Computed values

Crystal & Symmetry & System & Method & Remark & Result \\
\hline
P-62m TaN(11-20) on I4/mmm Sr3Ti2O7(001) & - & - & r²SCAN+rVV10 & - & shortest film–substrate distance 2.75 angstrom \\
MgPd14Sn & No. 123 & - & r2SCAN & - & imaginary dielectric function ε_2 (interband only) at 0.5 eV 94; imaginary dielectric function ε_2 (interband only) at 0.75 eV 65; imaginary dielectric function ε_2 (interband only) at 1 eV 45; imaginary dielectric function ε_2 (interband only) at 1.25 eV 34; imaginary dielectric function ε_2 (interband only) at 1.5 eV 27; imaginary dielectric function ε_2 (interband only) at 2 eV 18 \\
wurtzite ZnO & P63mc & interstitial Na, in the growth that favours it most & r²SCAN with HSE06 band edges & - & formation energy at the VBM for charge state +1 -0.75 eV; formation energy at the VBM for charge state 0 1.74 eV \\
Na2CsNbO4 & I-42m & - & HISS & - & volume 17.9 Å3/atom \\
copper(I) hexafluoroantimonate (CuSbF6) & No. 225 & n-type conduction & r²SCAN + SOC & The undoped crystal's own electrons and holes change the coefficient by 10 μV/K or more up to 10²⁰ per cm³ at 300 K, up to 10²⁰ at 600 K and up to 10²⁰ at 900 K, and the second set's often at heavier doping and lower temperature too. Those values hang on the overlap, and on giving electrons and holes the same relaxation time. r2SCAN can close a real gap. HSE06 gives these bands a gap of 0.42 eV & thermoelectric power (TEP) at room temperature with doping of 1e+18 per cubic centimetre -15 uV/K; thermoelectric power (TEP) at room temperature with doping of 1e+19 per cubic centimetre -16 uV/K; thermoelectric power (TEP) at room temperature with doping of 1e+20 per cubic centimetre -25 uV/K; thermoelectric power (TEP) at room temperature with doping of 1e+21 per cubic centimetre -17 uV/K \\
Lu2HfN3 & No. 164 & - & PET-OMat-S (machine-learned potential) & - & volume 12.7 Å3/atom \\
Si2GeSn & I212121 & neutral Sn vacancy, 32-atom cell, from the pure elements & PET-OMat-S (machine-learned potential) & - & formation enthalpy 2.59 eV \\
MgHg2CdTe4 & I-42m & holes & r²SCAN + SOC & The undoped crystal's own electrons and holes change the coefficient by 10 μV/K or more up to 10¹⁸ per cm³ at 600 K and up to 10¹⁹ at 900 K, and the second set's often at heavier doping and lower temperature too. Those values, of which some even have their sign reversed, hang on the gap, and on giving electrons and holes the same relaxation time. r2SCAN usually makes a gap too narrow. HSE06 gives these bands a gap of 0.85 eV & thermoelectric power (TEP) at room temperature with doping of 1e+18 per cubic centimetre 469 uV/K; thermoelectric power (TEP) at room temperature with doping of 1e+19 per cubic centimetre 276 uV/K; thermoelectric power (TEP) at room temperature with doping of 1e+20 per cubic centimetre 110 uV/K; thermoelectric power (TEP) at room temperature with doping of 1e+21 per cubic centimetre 32 uV/K \\
Pd4Se & No. 114 & - & r2SCAN & - & volume 15.8 Å3/atom \\
HfPtSb & No. 62 & - & r2SCAN & - & computed VBM–CBM gap 0.00 eV \\
CoNi & No. 166 & - & r2SCAN & - & D_calc 9.19 g/cm^3; energy relative to competing phases 47 meV/atom; cohesive energy 4.67 eV atom⁻¹; N(E_F) 1.21 per eV per atom \\
NbRh2Zn & No. 139 & - & HSE06 & doubtful: it includes the strain energy of another functional's geometry & ΔH_f -0.72 eV atom⁻¹ \\
(10-17)-oriented Ge2SeS surface & No. 160 & - & r2SCAN & - & surface formation energy 0.22 J/m² \\
Fe2VAl & P4/mmm & - & r2SCAN & - & computed VBM–CBM gap 0.00 eV \\
fcc Pd(111) on a rhombohedral Bi2Te3(0001) substrate & - & - & r²SCAN+rVV10 & - & shortest film–substrate distance 2.56 angstrom \\
Rb8Br5Cl3 & No. 166 & - & HSE06 & - & computed minimum direct band gap 5.66 eV; computed energy gap including spin-orbit interaction 5.50 eV; computed minimum vertical band gap in the presence of SOC 5.50 eV \\